DFT results

r²SCAN+D3(BJ) predicts that MgBi2Te4 (R-3m) has a unit cell volume (hexagonal axes, Z = 3) of 681.0 Å³. HSE06 predicts that HfZr4Ag (P4/mmm) has a unit cell volume of 133.4 Å³, a number of atoms in the cell of 6 and a volume per atom of 22.24 Å³. optPBE-vdW gives TaVGa2 (Pm) a unit cell volume (4 atoms) of 63.13 Å³. SG4 gives Ca5Au2O8 (I4/mmm) a cell volume V of 389.7 Å³, a number of formula units Z of 2 and a volume per atom of 12.99 Å³. LDA gives rock-salt GaAs a unit cell volume of 146.6 Å³ and a number of formula units Z of 4. r²SCAN predicts that WNiP (P-62m) has a volume of the unit cell (Z = 3) of 109.4 Å³. r²SCAN gives double perovskite Ba2ScTaO6 (Fm-3m) a conventional cell volume (Z = 4) of 558.8 Å³. HSE06 gives Au4Pd3 (I4/mmm) a conventional cell volume of 229.8 Å³ and a number of atoms in the cell of 14. PBEsol gives GeScBiTe4 (I-4m2) a unit cell volume of 428.7 Å³ and a number of formula units Z of 2. r²SCAN predicts that Hf3TiSe8 (P1) has a conventional cell volume of 266.7 Å³ and a number of formula units Z of 1. r²SCAN gives Ba5Nb2O9(O2) (C2/m) a unit-cell volume (36 atoms) of 563.4 Å³ and a volume per atom of 15.65 Å³. MACE-MPA-0 (machine-learned potential) gives BiScO3 (R-3c) a cell volume (hexagonal axes) of 406.4 Å³ and a number of atoms in the cell of 30. r²SCAN predicts that LaSnO (P4/nmm) has a unit cell volume of 140.6 Å³, a number of atoms in the cell of 6 and a volume per atom of 23.44 Å³. r²SCAN predicts that Pb4Os4O13 (F-43m) has a unit cell volume of 1114 Å³, a number of atoms in the cell of 84 and a volume per atom of 13.26 Å³. PET-OMat-S (machine-learned potential) gives Co2N (P-31m) a cell volume (Z = 3) of 81.08 Å³ and a volume per atom of 9.008 Å³. r²SCAN+rVV10 gives Sr3Zr2O7 (I4/mmm) a unit cell volume of 355.9 Å³ and a number of formula units Z of 2.